First-principles data

Formula & Space group & Theory & Remark & Result \\
\hline
Ca2 Ga1 O6 Ta1 & No. 87 & DFT (PBEsol) & - & unit cell volume (20 atoms) 230.4 Å³; volume per atom 11.52 Å³ \\
Ca7 N2 Sb3 & No. 65 & DFT (r2SCAN) & - & unit cell volume 580.3 Å³; number of formula units Z 2 \\
SrAl3B & Pmmm & DFT (r2SCAN) & - & volume of the unit cell 1175 Å³; number of formula units Z 12 \\
Ag2 Ge1 S2 Te1 & No. 44 & hybrid DFT (HSE06) & - & unit cell volume (Z = 2) 305.8 Å³ \\
Ag1 Lu1 Pb1 & No. 186 & PET-OMat-S (machine-learned potential) & - & cell volume 146.4 Å³; number of atoms in the cell 6 \\
Ca1 O6 Sr1 Zr2 & No. 123 & DFT (r2SCAN) & - & unit cell volume 141.2 Å³; number of formula units Z 1 \\
Cd2 In4 Mn1 Pb2 & No. 71 & DFT (r2SCAN) & - & volume of the conventional unit cell 459.4 Å³; number of formula units Z 2 \\
Mg1 Na2 S1 Se3 Sn1 & No. 8 & PET-OMat-S (machine-learned potential) & - & unit cell volume 475.8 Å³; number of formula units Z 2; volume per atom 29.74 Å³ \\
Bi1 K5 O5 & No. 12 & DFT (PBEsol) & - & volume of the conventional unit cell 413.2 Å³; number of formula units Z 2 \\
As2 Ba1 Cu1 Ir1 & No. 119 & DFT (PBEsol) & - & conventional cell volume (10 atoms) 206.5 Å³ \\
Be4B2C & P-3m1 & DFT (r2SCAN) & - & cell volume V (7 atoms) 48.16 Å³ \\
Hf1 O6 Pb2 Ti1 & No. 25 & DFT (PBEsol) & - & unit cell volume 134.1 Å³; number of formula units Z 1 \\
Er2SbSe & R-3m & DFT (r2SCAN) & doubtful: the cells may be in different spin or electronic states, so their differences needn't come from the stated change & cell volume (hexagonal axes, 12 atoms) 334.9 Å³ \\
Al2 Lu1 Pt1 & No. 63 & DFT (PBE) & - & cell volume V 295.7 Å³; number of atoms in the cell 16 \\
Cd1 Hg4 S1 Se4 & No. 44 & DFT (r2SCAN) & - & volume of the conventional unit cell (20 atoms) 573.0 Å³ \\
Cd1 Mg4 Te5 & No. 8 & DFT (PBEsol) & - & unit-cell volume 671.3 Å³; number of formula units Z 2; volume per atom 33.57 Å³ \\
Bi3 La6 Sb2 Se1 & No. 12 & r2SCAN+rVV10 & - & volume of the conventional unit cell (24 atoms) 827.0 Å³ \\
Hf1 S8 Si1 Sn1 Zr1 & No. 47 & MACE-MPA-0 (machine-learned potential) & - & unit cell volume 261.8 Å³; number of formula units Z 1 \\
Y2GaInN4 & Cmmm & PET-OMAD-S (machine-learned potential) & - & unit cell volume 210.6 Å³; number of atoms in the cell 16 \\
AlPO4 & I-4 & vdW-DF-C09 & doubtful: it relaxed to a cell whose proportions differ from the given one's by over 8% & conventional cell volume 161.1 Å³; number of atoms in the cell 12 \\
Y2Ag2Sn & P4/mbm & DFT (PBEsol) & - & unit cell volume 229.4 Å³; number of atoms in the cell 10 \\
CaCd9Co2 & P6/mmm & DFT (PBEsol) & - & unit-cell volume (12 atoms) 236.6 Å³ \\
Al1 P2 Sc1 & No. 31 & r2SCAN+rVV10 & - & conventional cell volume 1570 Å³; number of atoms in the cell 80 \\
As2 W1 & No. 12 & r2SCAN+rVV10 & - & unit cell volume 194.8 Å³; number of formula units Z 4; volume per atom 16.23 Å³ \\
Pb1 Rh4 Sc2 Zn1 & No. 166 & r2SCAN+rVV10 & - & unit cell volume (hexagonal axes) 377.5 Å³; number of formula units Z 3 \\
Ru8 W1 & No. 139 & PET-OMat-S (machine-learned potential) & - & unit cell volume (18 atoms) 253.5 Å³ \\
Ba5 O13 Re2 Ti2 & No. 63 & hybrid DFT (HSE06) & - & volume of the conventional unit cell 1202 Å³; number of formula units Z 4 \\
C1 Ge1 Si2 & No. 115 & DFT (PBEsol) & - & cell volume V 60.16 Å³; number of formula units Z 1 \\
La1 Pt5 & No. 191 & PET-OMAD-S (machine-learned potential) & - & unit cell volume (6 atoms) 110.6 Å³ \\
Cr2 F12 K1 Na3 & No. 115 & PBE+U & - & cell volume 256.7 Å³; number of formula units Z 1 \\
Cd1 Pb4 S5 & No. 87 & BLYP & - & volume of the unit cell 555.5 Å³; number of atoms in the cell 20 \\
K2TeCl6 & P21/c & r2SCAN+rVV10 & - & unit cell volume (18 atoms) 511.4 Å³; volume per atom 28.41 Å³ \\